r2SCAN shifted to the HSE06 gap gives HgCd(SCN)4 in I-4 a refractive index perpendicular to the c axis at 589 nm of 2.13 and an index of refraction along c at a wavelength of 589 nm of 1.84. As measured, it has a refractive index of 1.924 (at 1060 nm, in the basal plane, 300 K) and a refractive index of 1.8069 (single crystal, at 435.8 nm, along c, 293 K).

r2SCAN+SOC gives Cs2K2HgBi2 in R-3m a SOC-induced valence-band spin splitting of 0.00 meV, a linear spin-splitting coefficient for holes of 0.00 eV Å, a conduction-band spin splitting of 0.00 meV and a linear spin-splitting coefficient of the conduction band of 0.00 eV Å.